Computed values

niobium indium carbide MAX phase (Nb2InC) by PBEsol+DMFT → electronic heat capacity coefficient γ 4.272 mJ/(mol K²) [experimental value: Sommerfeld coefficient = 12.6 mJ/(mol K²) (polycrystal, low-temperature heat capacity)]